LiLa2AuO2S2 (space group P-4m2)
functional: SevenNet-0 (machine-learned potential)
cell volume V (8 atoms): 146.8 Å³